DFT results

We ran DFT-PBEsol on Mg2ZnS3 (space group P-3m1, No. 164) and found that its lowest q = 0 optical phonon frequency ν_opt (minus sign if imaginary) is 99.21 cm⁻¹, its directionally averaged lattice thermal conductivity κL at 300 K is 2.334 W/m-K, its lattice thermal conductivity perpendicular to the c axis at 300 K is 2.449 W/m-K, its c-axis lattice thermal conductivity at 300 K is 2.106 W/m-K and its directionally averaged lattice thermal conductivity at 300 K without isotope scattering is 2.349 W/m-K.
We ran DFT-r2SCAN on CaTaNb2O8 (space group Cmmm, No. 65) and found that its Bader volume averaged over Ca sites is 11.1 Å3, its Bader volume averaged over Ta sites is 8.9 Å3, its Bader volume averaged over Nb sites is 10.0 Å3 and its Bader volume averaged over O sites is 13.6 Å3.
We ran DFT-PBEsol on CuBiO2 (space group P21/m, No. 11) (-2.25% (001) biaxial strain, out-of-plane dimension fixed) (remark: doubtful) and found that its mean electronic dielectric constant ε∞ is 7.810 and its static refractive index n(0) averaged over directions is 2.795.
We ran PBEsol+D3(BJ) on Al2SbAs (space group P-4m2, No. 115) (m/n superlattice, m = 4, n = 4) (remark: doubtful: it includes the strain energy of another functional's geometry) and found that its formation energy per atom is -0.17 eV atom⁻¹.
We ran r²SCAN+U on double perovskite La2NiTiO6 (at T = 300 K) and found that its wavenumber below which modes carry 50% of the heat in a polycrystal with 100 nm grains is 64 cm⁻¹ and its wavenumber below which modes carry 90% of the heat in a polycrystal with 100 nm grains is 229 cm⁻¹.
When tetragonal MoO2(101) on a Sr3V2O8(01-12) substrate, fit 3 is calculated with r²SCAN+rVV10 (remark: this method failed a lab check: work of separation), the interface separation energy is 0.926 J/m2.
We ran r²SCAN+rVV10 on C4H12Br4CuN2 (space group C2/c, No. 15) and found that its slope of Eg versus pressure is -14.0 meV/GPa, its calculated ∂Eg/∂(ln V) is 0.22 eV, its calculated volume deformation potential of the minimum direct band gap is 0.23 eV and its bulk modulus of elasticity is 16.0 GPa.
When Bi2Se3 (space group C2/m, No. 12) is calculated with r²SCAN shifted to the HSE06 gap + SOC, the calculated E_onset − Eg is 0.08 eV, the energy at which direct absorption first reaches 10 per micrometre is 1.33 eV, the direct absorption coefficient at 589 nm is 40 per μm and the theoretical maximum power conversion efficiency of a 0.5 μm thick solar cell from direct absorption is 26.0 %.
We ran HSE06 + SOC on electron transport in Cu2HgSnSe2S2 (space group Fmm2, No. 42) and found that its maximum PF/τ at 300 K is 1.1 ×10¹⁰ W/(m K² s), its maximum PF/τ at 600 K is 3.7 ×10¹⁰ W/(m K² s) and its maximum PF/τ at 900 K is 9.2 ×10¹⁰ W/(m K² s).
We ran r²SCAN+rVV10 on K4Ac3US8 (space group R-3m) and found that its electric field gradient Vzz at Ac is 15.1 ×10²¹ V/m² and its Ac quadrupolar asymmetry parameter ηQ is 0.30.
When LiInW2O8 (space group C2/c) is calculated with Boltzmann equation in r²SCAN, the coherence fraction κC/(κP + κC) at 300 K from r2SCAN BTE calculations is 10.60 %, the lattice thermal conductivity anisotropy ratio κ_max/κ_min at 300 K (BTE, r2SCAN) is 2.10, the smallest principal value of the lattice thermal conductivity tensor at 300 K from the Boltzmann transport equation with r²SCAN is 2.57 W/m-K, the average phonon linewidth-to-frequency ratio at 300 K from the Boltzmann transport equation with r2SCAN is 2.40 % and the isotropic average of the lattice thermal conductivity at 300 K at the r2SCAN level is 3.77 W/m-K.
When SrCaY4S8 (space group R3m) is calculated with r²SCAN+rVV10, the electron eff. mass (ab plane) is 0.62 m_e and the electron effective mass along the c axis is 0.65 m_e.
When TbCo12B6 (space group R-3m, No. 166) is calculated with DFT-r2SCAN, the orbital-resolved DOS at EF for Tb 5d (eV⁻¹ per Tb atom) is 0.27, the orbital-resolved DOS at EF for Co 3d (eV⁻¹ per Co atom) is 0.74 and the orbital-resolved DOS at EF for B 2p (eV⁻¹ per B atom) is 0.16.
When CaIn2Te3S (space group C2, No. 5) is calculated with DFT-PBEsol, the formation energy per atom is -0.67 eV atom⁻¹.
When ZrAuAl2 (space group P4/mmm, No. 123) is calculated with DFT-PBEsol, the D(E) averaged from about 0.4 eV below to about 0.4 eV above EF is 0.399 states/eV per atom.
When Zr2TaRu6In3 (space group Cmmm, No. 65) is calculated with r²SCAN+SOC, the atomic volume is 16.6 Å³ per atom.
We ran DFT-r2SCAN on Cu2InSe2S (space group Cmc21, No. 36) and found that its atomic volume is 21.9 Å³ per atom.
We ran r²SCAN+U on Rb3V2Cl2F5 (space group I4/mmm) and found that its atomic volume is 18.7 Å³ per atom.
When Rb3Pu3SnSe8 (space group R-3m) is calculated with DFT-HSE06, the calculated electronic band gap is 0.05 eV.
When Hf8RhPd3 (space group P4/mmm, No. 123) is calculated with DFT-r2SCAN, the ωp is 4.10 eV, the root-mean-square Fermi velocity is 4.33 ×10⁵ m/s, the resistivity–mean free path product (ρλ) is 13.5 ×10⁻¹⁶ Ω m², the minimum plasma energy ħω_p is 2.95 eV, the highest plasma frequency ωp in any direction is 4.56 eV and the ρλ product along the best axis is 11.2 ×10⁻¹⁶ Ω m².
When BaPd5Ga3 (space group Cmcm, No. 63) is calculated with DFT-r2SCAN, the R(450 nm) is 53 %, the R(550 nm) is 58 %, the R(633 nm) is 59 % and the R(650 nm) is 60 %.
We ran r²SCAN+rVV10 on C12H14N2O6P2Zn (space group P-1, No. 2) and found that its atomic volume is 9.4 Å³ per atom.
When Rb2Cu2PdBr6 (space group C2/m) is calculated with r²SCAN+rVV10 shifted to the HSE06 gap, the refractive index in the long-wavelength limit is 2.17, the ion-clamped dielectric constant is 4.70, the optical constant n at 589 nm is 3.10, the optical anisotropy Δn in the long-wavelength limit is 0.509, the birefringence at 589 nm is 2.054 and the energy at which direct absorption first reaches 1 per micrometre is 1.84 eV.
When Sn vacancy in SrCaSn (space group Pnma) (in the growth that favours it most) is calculated with r²SCAN with HSE06 band edges (remark: further charges may be stable), the defect formation energy at mid-gap is 0.68 eV.
We ran DFT-r2SCAN on Sc3ReO (space group C2/m, No. 12) and found that its atomic volume is 16.2 Å³ per atom.
We ran DFT-HSE06 on a Sn dopant on a Bi site in α-Bi2Mo3O12 (Wyckoff position 4e at (0.09, 0.13, 0.42)) and found that its trap level Et − Ev (−1/+1) is 2.14 eV and its trap depth Ec − Et (−1/+1) is 1.54 eV.
When Mn5Ga (space group Cmmm, No. 65) is calculated with DFT-PBEsol, the polycrystalline longitudinal elastic wave velocity vl is 6.470 km s⁻¹, the transverse elastic wave velocity in the polycrystal is 3.430 km s⁻¹ and the elastic Debye temperature θD is 511.5 K.
When rhombohedral MoS2(0001) grown on SrZnF4(101) is calculated with r²SCAN+rVV10 with HSE06 band edges, the valence band offset of MoS2 with respect to SrZnF4 is 3.36 eV and the conduction band offset of MoS2 with respect to SrZnF4 is -2.88 eV.
We ran r²SCAN+rVV10 shifted to the HSE06 gap on anticotunnite Cs2S and found that its refractive index in the long-wavelength limit is 1.98, its ion-clamped dielectric constant is 3.91, its optical constant n at 589 nm is 2.07, its optical anisotropy Δn in the long-wavelength limit is 0.032, its birefringence at 589 nm is 0.045 and its Abbe number (νd) is 14.
When RuPt8 (space group I4/mmm) is calculated with r²SCAN + SOC, the spin part of the magnetisation is 0.45 T.
We ran DFT-r2SCAN on LiSb2Te4 (space group R-3m, No. 166) and found that its current spin polarization P (majority minus minority) is 0.00 %, its minimum plasma energy ħω_p over all directions is 2.84 eV, its plasma frequency maximized over polarization directions is 3.43 eV, its resistivity–MFP product is 26.8 10⁻¹⁶ Ω m², its (ρλ)_min (best transport axis) is 24.4 10⁻¹⁶ Ω m² and its (ρλ)_max (worst axis) is 33.3 10⁻¹⁶ Ω m².
We ran r²SCAN+rVV10 on Cu2MoTe4 (space group I-42m, No. 121) and found that its atomic volume is 27.6 Å³ per atom.